Computed values

| crystal | symmetry | system | theory | result |
|---|---|---|---|---|
| Ni13Ga9 with 2 of 9 Ga atoms replaced by In | - | - | r²SCAN | volume change relative to the constituent elements -15.0 %; formation enthalpy -0.312 eV/atom; formation energy relative to competing phases 0.028 eV/atom |
| Zr2VGaN | Cmc2_1, orthorhombic | - | PBEsol+DMFT | linear specific heat coefficient γ 9.680 mJ/(mol K²) |
| Hf2MoCo6Al3 | P4/mmm | +3.6% biaxial strain in the (001) plane | PBEsol+DMFT | linear specific heat coefficient γ 52.10 mJ/(mol K²) |
| Sr3Fe2O5 | Immm, orthorhombic | - | a learned potential, harmonic, at constant volume, on a structure that the potential relaxed and DFT didn't | constant-volume heat capacity CV at 298 K (MLIP, harmonic approximation) 213 J/(mol K) |
| V3FeRu4 | R-3m, rhombohedral | - | r²SCAN | E_above_hull 0.0 meV per atom; cohesion energy 5.76 eV atom⁻¹; density of states at the Fermi level 0.75 per eV per atom; Sommerfeld constant without mass enhancement 14.16 mJ/(mol K²); volumetric mass density 9.56 g/cm³ |
| Zr3VSi4C8 | P1, triclinic | - | PBEsol+DMFT | linear specific heat coefficient γ 8.05 mJ/(mol K²) |
| KTaO3 | R-3 | - | r2SCAN, harmonic | ω_upper/ω_lower of the lowest phonon gap (r2SCAN, 1 if none) 1.08; zero-point energy (ZPE) calculated with r2SCAN 63.0 meV per atom; r2SCAN vibrational entropy at 298 K 113.0 J/(mol K) |
| Nb5W4Fe | P4/mmm | - | r²SCAN | E_above_hull 47 meV per atom; cohesion energy 6.88 eV atom⁻¹; density of states at the Fermi level 0.59 per eV per atom; Sommerfeld constant without mass enhancement 13.8 mJ/(mol K²); volumetric mass density 12.67 g/cm³; E_form (SOC) 0.002 eV atom⁻¹ |
| Hf2NiCu3 | P4mm | - | r²SCAN | E_above_hull 44 meV per atom; cohesion energy 5.08 eV atom⁻¹; density of states at the Fermi level 0.31 per eV per atom; Sommerfeld constant without mass enhancement 4.38 mJ/(mol K²); volumetric mass density 11.49 g/cm³; E_form (SOC) -0.241 eV atom⁻¹ |
| YPtIn | P-62m, hexagonal | - | r²SCAN | Cv(50 K) 35.1 J/(mol K); Cv(100 K) 59.7 J/(mol K); Cv(200 K) 70.5 J/(mol K); Cv(298 K) 72.9 J/(mol K); Cv(600 K) 74.4 J/(mol K); Cv(1000 K) 74.7 J/(mol K) |
| YbNiGa | Pnma, orthorhombic | - | r²SCAN | cohesion energy 3.73 eV atom⁻¹; density of states at the Fermi level 1.08 per eV per atom; Sommerfeld constant without mass enhancement 7.65 mJ/(mol K²); volumetric mass density 9.61 g/cm³; E_form (SOC) -0.585 eV atom⁻¹ |
| Ba3PdAg3 | C2/m, monoclinic | - | r²SCAN | E_above_hull 25 meV per atom; cohesion energy 3.03 eV atom⁻¹; density of states at the Fermi level 0.60 per eV per atom; Sommerfeld constant without mass enhancement 9.87 mJ/(mol K²); volumetric mass density 6.13 g/cm³ |
| Zr2CoPd | C2/m, monoclinic | - | r²SCAN | E_above_hull 4 meV per atom; cohesion energy 5.55 eV atom⁻¹; density of states at the Fermi level 0.51 per eV per atom; Sommerfeld constant without mass enhancement 4.84 mJ/(mol K²); volumetric mass density 8.21 g/cm³ |
| L12 TiCo3 | - | uniaxially strained by +2.4% along [111] | PBEsol+DMFT | linear specific heat coefficient γ 24.128 mJ/(mol K²) |
| BaCaS2 | R-3m, rhombohedral | - | r2SCAN+rVV10 | vibrational entropy at 50 K 12.8 J/(mol K); vibrational entropy at 100 K 44.4 J/(mol K); vibrational entropy at 200 K 97.6 J/(mol K); vibrational entropy at 298 K 134.4 J/(mol K); vibrational entropy at 600 K 202.0 J/(mol K); vibrational entropy at 1000 K 252.4 J/(mol K) |
| Ba3SrZn2W2O12 | R3m, rhombohedral | - | r²SCAN | Cv(50 K) 98 J/(mol K); Cv(100 K) 214 J/(mol K); Cv(200 K) 344 J/(mol K); Cv(298 K) 406 J/(mol K); Cv(600 K) 470 J/(mol K); Cv(1000 K) 488 J/(mol K) |
| Cu2HgRuSe4 | P21 | - | PET-MAD, harmonic, on a structure that the potential relaxed and DFT didn't | first phononic band gap edge ratio from a machine-learned interatomic potential (upper/lower, 1 when there is no gap) 1.05; zero-point vibrational energy (ZPVE) from a machine-learning interatomic potential 26.9 meV per atom; vibrational entropy at 298 K from a machine-learning potential 312.8 J/(mol K) |
| CaLaAu4Zn2 | P4/mmm, tetragonal | - | r²SCAN | E_above_hull 141 meV per atom; cohesion energy 3.38 eV atom⁻¹; density of states at the Fermi level 0.46 per eV per atom; Sommerfeld constant without mass enhancement 8.80 mJ/(mol K²); volumetric mass density 10.9 g/cm³; E_form (SOC) -0.543 eV atom⁻¹ |
| LiCoN | Pmn2_1, orthorhombic | +4.5% isotropic strain within the (010) plane | PBEsol+DMFT | linear specific heat coefficient γ 7.857 mJ/(mol K²) |
| Au8GaGe2 | P2/m, monoclinic | - | r²SCAN | E_above_hull 68 meV per atom; cohesion energy 3.43 eV atom⁻¹; density of states at the Fermi level 0.32 per eV per atom; Sommerfeld constant without mass enhancement 8.2 mJ/(mol K²); volumetric mass density 14.67 g/cm³; E_form (SOC) 0.022 eV atom⁻¹ |
| Ba2ZnTaO6 | Fm-3m, cubic | - | r²SCAN | E_above_hull 82 meV per atom; cohesion energy 5.78 eV atom⁻¹; density of states at the Fermi level 0.49 per eV per atom; Sommerfeld constant without mass enhancement 11.7 mJ/(mol K²); volumetric mass density 7.53 g/cm³; E_form (SOC) -2.726 eV atom⁻¹ |
| Ba2LaAu6 | P6/mmm, hexagonal | - | r²SCAN | E_above_hull 42 meV per atom; cohesion energy 3.97 eV atom⁻¹; density of states at the Fermi level 0.59 per eV per atom; Sommerfeld constant without mass enhancement 12.51 mJ/(mol K²); volumetric mass density 11.03 g/cm³; E_form (SOC) -0.793 eV atom⁻¹ |
| TiNi4P2 | P4_2/mnm, tetragonal | - | r²SCAN | E_above_hull 15 meV per atom; cohesion energy 5.02 eV atom⁻¹; density of states at the Fermi level 0.73 per eV per atom; Sommerfeld constant without mass enhancement 12.04 mJ/(mol K²); volumetric mass density 7.09 g/cm³ |
| La3Ni2S6 | I4/mmm, tetragonal | - | PBEsol+DMFT | linear specific heat coefficient γ 43.98 mJ/(mol K²) |